Computed values

Crystal	Method	Remark	c$_{v}$ (harmonic, 100 K) [J/g·K]	c$_{v}$ (harmonic, 150 K) [J/g·K]	c$_{v}$ (harmonic, 200 K) [J/g·K]	c$_{v}$ (harmonic, 250 K) [J/g·K]	c$_{v}$ (harmonic, 300 K) [J/g·K]	c$_{v}$ (harmonic, 400 K) [J/g·K]
amorphous H50N18Si17C15 at 1.943 g/cm³	r2SCAN+rVV10	a learned potential made the glass	0.333	0.550	0.742	0.915	1.07	1.33